Simulation summary

When Ti₃Pt₄Si₄ [Immm] is calculated with r2SCAN, the Fermi-level density of states g(EF) in the presence of SOC is 0.49 per eV per atom and the E_coh (SOC) is 5.72 eV per atom.

When Sr3Au8 [Immm] is calculated with r2SCAN, the Fermi-level density of states g(EF) in the presence of SOC is 0.30 per eV per atom.

We ran r2SCAN on Ra₂CaPtO₆ [Fm3̄m] and found that its Fermi-level density of states g(EF) in the presence of SOC is 0.25 per eV per atom.

We ran r2SCAN on Fe₂Pt₈Ga [C2/m] and found that its Fermi-level density of states g(EF) in the presence of SOC is 0.66 per eV per atom.

We ran r2SCAN on ordered VW₀.₅Mo₀.₅ [P4/mmm] and found that its Fermi-level density of states g(EF) in the presence of SOC is 0.70 per eV per atom.

We ran r2SCAN on Mg2Au2Bi [P4/mbm] and found that its Fermi-level density of states g(EF) in the presence of SOC is 0.33 per eV per atom.

When Ir₆Sn₅B₂ [P6̄2m] is calculated with r2SCAN, the Fermi-level density of states g(EF) in the presence of SOC is 0.20 per eV per atom.

When InGa₁₄Bi [Amm2] is calculated with r2SCAN, the Fermi-level density of states g(EF) in the presence of SOC is 0.40 per eV per atom.

When FePd₂Te₆ [C2/m] is calculated with r2SCAN+rVV10, the Fermi-level density of states g(EF) in the presence of SOC is 0.51 per eV per atom.

When Na₂UTi₂Te₆ [C2/m] is calculated with r2SCAN+rVV10, the Fermi-level density of states g(EF) in the presence of SOC is 0.26 per eV per atom.

When ScPt₄Zn₃ [I4/mmm] is calculated with r2SCAN, the Fermi-level density of states g(EF) in the presence of SOC is 0.25 per eV per atom and the E_coh (SOC) is 4.45 eV per atom.

We ran r2SCAN+rVV10 on La₄Ni₄Bi₃Sb₅ [P4̄m2] and found that its Fermi-level density of states g(EF) in the presence of SOC is 0.60 per eV per atom.